{"compound": "SrPd2In2", "space_group": "C2/m", "method": "r²SCAN", "interband contribution to ε2 at 0.5 eV": 67, "interband contribution to ε2 at 0.75 eV": 42, "interband contribution to ε2 at 1 eV": 25, "interband contribution to ε2 at 1.25 eV": 21, "interband contribution to ε2 at 1.5 eV": 24, "interband contribution to ε2 at 2 eV": 11}
{"compound": "C4H6S3", "space_group": "P2_1/c", "method": "r2SCAN+rVV10", "CBM effective mass [m_0]": 3.60}